{"compound": "orthorhombic Rh2Ni5O8", "space_group": "Immm", "method": "r2SCAN+U", "conventional cell volume (30 atoms) [Å³]": 297.6}
{"compound": "ScMgRhIn3", "space_group": "Pmma", "method": "r²SCAN", "conventional cell volume (12 atoms) [Å³]": 247.7}
{"compound": "monoclinic BaGeSi", "space_group": "P2_1/m", "method": "r²SCAN", "conventional cell volume (Z = 8) [Å³]": 721.4, "volume per atom [Å³]": 30.06}
{"compound": "HfSi2C3", "space_group": "Imm2", "method": "PBEsol", "conventional cell volume (Z = 2) [Å³]": 144.2}
{"compound": "tetragonal IrTi4", "space_group": "I4/m", "method": "HSE06", "conventional cell volume [Å³]": 159.4, "number of formula units Z": 2}
{"compound": "orthorhombic manganic fluoride", "space_group": "Cmmm", "method": "r2SCAN+U", "conventional cell volume (Z = 4) [Å³]": 241.3}
{"compound": "matlockite-type BaFCl", "space_group": "P4/nmm", "method": "LDA", "conventional cell volume (6 atoms) [Å³]": 130.4}
{"compound": "α-tungsten monoboride", "space_group": "I4_1/amd", "method": "revTPSS", "conventional cell volume (Z = 8) [Å³]": 163.8, "volume per atom [Å³]": 10.24}